First-principles data

Tb₂CuB₈O₁₆ (P2₁/c)
functional: r2SCAN meta-GGA
density of states effective mass for electrons: 21 m_0
300 K effective density of conduction-band states NC: 2.5e+21 per cm³
energy distance to the next-lowest conduction band with the same spin orientation: 0.00 eV
energy of the opposite-spin conduction band minimum above the CBM: 3.03 eV
valence-band hole effective mass: 10 m_0
mh* (DOS): 5.1 m_0

ordered Mg₀.₅Cd₀.₅S₀.₂₅Se₀.₇₅ (P3m1)
functional: PET-MAD-S 1.6+D3(BJ) (machine-learned potential)
cell volume per atom: 26.2 A^3/atom

LaAu₃Ga₇ (R3̄c)
functional: r2SCAN meta-GGA
intraband plasma frequency: 3.38 eV
square root of the mean-square Fermi velocity: 6.39 ×10⁵ m/s
ρλ: 29.3 ×10⁻¹⁶ Ω m²
minimum plasma frequency: 2.02 eV
plasma frequency along the direction where it is highest: 3.88 eV
ρλ along the most favorable axis: 23.0 ×10⁻¹⁶ Ω m²

KHgMnCl₅ (C2/c)
functional: r2SCAN+U+rVV10 shifted to the HSE06 gap
threshold energy for direct absorption of 1 per micrometer: 3.39 eV
computed E_onset − Eg: 0.28 eV
threshold energy for direct absorption of 10 per micrometer: 3.90 eV
linear absorption coefficient (direct transitions, 589 nm): 0.00 per μm
ideal solar cell efficiency for a 0.5 μm thick absorber with direct absorption only: 1.6 %

Cu₃MoS₄ (P4̄3m)
functional: r2SCAN meta-GGA
√⟨u²⟩ per Cartesian component for Cu at 0 K: 0.053 Å
√⟨u²⟩ per Cartesian component for Mo at 0 K: 0.037 Å
√⟨u²⟩ per Cartesian component for S at 0 K: 0.052 Å

ordered Sc₀.₆Ga₀.₂In₀.₂N (Imm2)
functional: DFT (PBEsol)
direction-averaged hole mass mh (harmonic mean): 0.510 m_0
highest Gamma-point phonon wavenumber of the calculated cell: 638.0 cm-1

Ba3YZn4 (P4/mmm)
functional: r2SCAN meta-GGA
D(EF): 0.62 per eV per atom

KAgMnBr₆ (P312)
functional: r2SCAN+U+rVV10
principal EFG component Vzz at the K site: -0.55 ×10²¹ V/m²
potassium electric field gradient (EFG) asymmetry parameter: 0.00
magnitude of CQ(K): 0.804 MHz
highest K NQR frequency: 0.402 MHz
principal EFG component Vzz at the Ag site: 1.06 ×10²¹ V/m²
silver electric field gradient (EFG) asymmetry parameter: 0.00

BaSr₂Mn₂Si₄O₁₄ (C2)
functional: PBEsol+DMFT at 600 K
magnetic-ion contribution to the states at the poorer edge of the DMFT gap (0 if there is no gap or a wide band sets it): 65 %

Ta₂Nb₄As₃N₃ (Cm)
functional: r2SCAN meta-GGA
E_form: -0.72 eV per atom

ScZr2AgN (P4/mmm)
functional: r2SCAN meta-GGA
principal EFG component Vzz at the Sc site: -6.09 ×10²¹ V/m²
scandium electric field gradient (EFG) asymmetry parameter: 0.00
magnitude of CQ(Sc): 32.4 MHz
highest Sc NQR frequency: 6.94 MHz
principal EFG component Vzz at the Zr site: -15.0 ×10²¹ V/m²
zirconium electric field gradient (EFG) asymmetry parameter: 0.25

ordered NaAlTe₁.₅S₀.₅ (P1)
functional: r2SCAN+rVV10
cell volume per atom: 29.0 A^3/atom

NiCoSe₄ (C2/m)
functional: r2SCAN+rVV10
intraband plasma frequency: 3.80 eV
square root of the mean-square Fermi velocity: 5.39 ×10⁵ m/s
ρλ: 19.9 ×10⁻¹⁶ Ω m²
minimum plasma frequency: 2.96 eV
plasma frequency along the direction where it is highest: 4.25 eV
ρλ along the most favorable axis: 15.8 ×10⁻¹⁶ Ω m²

La₈Au₂Ga (C2/m)
functional: r2SCAN meta-GGA
number of 5d electrons per lanthanum atom in filled states: 2.3
mean energy of the filled lanthanum 5d states measured from the Fermi level: -1.27 eV
number of 4f electrons per lanthanum atom in filled states: 0.1
mean energy of the filled lanthanum 4f states measured from the Fermi level: -1.02 eV
number of 5d electrons per gold atom in filled states: 9.4
mean energy of the filled gold 5d states measured from the Fermi level: -4.93 eV

Pb₃MgS₂Se₂ (R3̄m)
functional: MACE-MPA-0 (machine-learned potential)
lowest zone-center optical phonon frequency (negative if imaginary): 34.66 cm-1

C₃H₄ON₂S (P1̄)
functional: r2SCAN+rVV10
first-neighbor distance r(H–N): 1.03 Å
first-neighbor distance r(C–H): 1.09 Å
first-neighbor distance r(C–O): 1.22 Å
first-neighbor distance r(C–N): 1.34 Å
first-neighbor distance r(C–S): 1.66 Å

Ba₂Sb₂O₅ (Pnma)
functional: r2SCAN meta-GGA
mean Bader basin volume V_Bader of Ba: 25.6 Å^3
mean Bader basin volume V_Bader of Sb: 24.5 Å^3
mean Bader basin volume V_Bader of O: 17.6 Å^3

Ca₂LaYSe₄ (P2/m)
functional: r2SCAN+rVV10
CIE 1976 lightness: 38
CIELAB a*: 8
colour coordinate b*: -1
chroma (C*ab): 8

C32H26P2O4 (P-1)
functional: r2SCAN+D3(BJ)
E_form: -0.17 eV per atom

ZrCuInGa (Pmmm)
functional: r2SCAN meta-GGA
absorption cross section per unit volume of a small sphere in water from 400 to 700 nm: 12 μm²/μm³
absorption cross section per unit volume of a small sphere in water from 700 to 1350 nm: 6.5 μm²/μm³

TlF (P63/mmc)
functional: r2SCAN+rVV10
ρ: 7.408 g cm⁻³
average nearest-neighbour interatomic distance: 2.639 Å
lattice parameter along the a axis: 4.571 Å
c-axis lattice parameter: 5.535 Å
shortest interatomic distance involving Tl: 2.639 Å
experiment: TlF (Pbcm): density 8.23 g/cm³ (277 K)

Li₂HgHF₆ (C2/m), (100) facet, 8.4 Å film
functional: HSE06 hybrid DFT
computed bandgap energy: 0.00 eV

Nd₃Zn₄Si₄ (Immm)
functional: revTPSS
remark: 4f levels left out
computed bandgap energy: 0.00 eV

AgCuIn₁₀S₁₆ (P4̄m2)
functional: HSE06 hybrid DFT
computed band gap including spin-orbit coupling: 0.91 eV

MgFe₂O₄ (Cmcm)
functional: r2SCAN+U and HSE06
εs: 31.9
experiment: MgFe2O4 (Fd-3m): static permittivity 8.53 (ceramic, at 6.6 cm wavelength, sintered 1200 C, slowly cooled)

SrSi₆N₈ (Imm2)
functional: diffusion Monte Carlo on cohesion (with LDA's fixed nodes)
E_coh (DMC): 5.88 eV per atom

Hf₂Ni₄ZnGa (P3̄m1)
functional: PET-OMat-S (machine-learned potential)
stiffness matrix element C44: 57.60 GPa
Poisson's ratio from the Hill-averaged bulk and shear moduli: 0.327
isotropic aggregate VP: 4.788 km/s
polycrystalline transverse sound velocity: 2.428 km/s
elastic-constant Debye temperature TD: 333.3 K

MoPt₂Cu (Pmmm)
functional: DFT (PBEsol)
lowest zone-center optical phonon frequency (negative if imaginary): 97.02 cm-1

MgTi₃Ir₄ (R3̄m)
functional: r2SCAN meta-GGA
principal EFG component Vzz at the Mg site: 0.28 ×10²¹ V/m²
magnesium electric field gradient (EFG) asymmetry parameter: 0.00
magnitude of CQ(Mg): 1.33 MHz
highest Mg NQR frequency: 0.399 MHz

CrRu2Zn (P4/mmm)
functional: r2SCAN+SOC
orbital moment of Cr for c-axis magnetisation: 0.015 μ_B
Cr orbital magnetic moment (spin quantization axis along a): 0.004 μ_B

AuInS2 (P2/c)
functional: r2SCAN meta-GGA
effective electron mass at 12° to the a* axis: 0.19 m_0
me* at 12° from c: 0.26 m_0
conduction-band effective mass along b: 0.47 m_0

MgRh₃Sn₂ (Cmmm)
functional: r2SCAN meta-GGA
intraband plasma frequency: 4.75 eV
square root of the mean-square Fermi velocity: 6.85 ×10⁵ m/s
ρλ: 16.1 ×10⁻¹⁶ Ω m²
minimum plasma frequency: 3.50 eV
plasma frequency along the direction where it is highest: 6.32 eV
ρλ along the most favorable axis: 9.42 ×10⁻¹⁶ Ω m²